DFT results

We ran SevenNet-0 (machine-learned potential) on α-V2O5 (Pmmn) (remark: doubtful: it relaxed to a cell whose proportions differ from the given one's by over 8%) and found that its unit-cell volume (14 atoms) is 202.3 Å³.

We ran r2SCAN on CuAl5 (P4/mmm) and found that its unit cell volume is 90.24 Å³, its number of atoms in the cell is 6 and its volume per atom is 15.04 Å³.

We ran r2SCAN on SrAl2As2O7 (R-3c, no. 167) and found that its cell volume (hexagonal axes, 72 atoms) is 1103 Å³.

When Al2WN4 (I-42d) is calculated with r2SCAN, the unit cell volume (28 atoms) is 333.2 Å³.

When RaNiO3 (R-3m) is calculated with r2SCAN+U, the unit cell volume (hexagonal axes) is 603.9 Å³ and the number of formula units Z is 9.

We ran PBEsol on Be2CdSe2Te (Cmc21, no. 36) and found that its cell volume (Z = 4) is 516.9 Å³.

We ran SevenNet-l3i5 (machine-learned potential) on CoNiF4 (Cmmm, no. 65) and found that its unit-cell volume is 142.0 Å³ and its number of formula units Z is 2.

When YFe2B2 (Fddd, no. 70) is calculated with PBE, the cell volume is 490.0 Å³ and the number of formula units Z is 8.